DFT results

Q: What does r2SCAN meta-GGA give for BaSnSi3O9 (P-6c2)?
A: The gravimetric heat capacity (T = 300 K) is 0.477 J g⁻¹ K⁻¹.